Calculated properties

At the r²SCAN+rVV10 level, ordered In₀.₅Al₀.₅Br₂ in I4₁/a shows a conventional cell volume (24 atoms) of 783.8 Å³ and a volume per atom of 32.66 Å³.
At the r²SCAN+rVV10 level, C24H24B2O6 in P-1 shows a unit cell volume (Z = 1) of 493.9 Å³.
According to PBEsol, MgZnO2 in P-6m2 has a unit-cell volume of 44.70 Å³, a number of atoms in the cell of 4 and a volume per atom of 11.17 Å³.
At the r2SCAN level, Al₆PAs₅ in Cm shows a unit cell volume (24 atoms) of 539.4 Å³ and a volume per atom of 22.47 Å³.
According to r2SCAN, Rb3ClBr2 in P-3m1 has a unit-cell volume (Z = 1) of 238.0 Å³.
At the r²SCAN+U level, Os₄CuYCa₂O₁₄ in C2 shows a volume of the conventional unit cell (44 atoms) of 522.3 Å³.
At the r2SCAN level, LiPdInF6 in P42nm shows a unit-cell volume of 230.8 Å³ and a number of atoms in the cell of 18.
At the SevenNet-l3i5 (machine-learned potential) level, Sr9Te2SeC9 in P-62m shows a volume of the unit cell of 506.3 Å³, a number of atoms in the cell of 21 and a volume per atom of 24.11 Å³.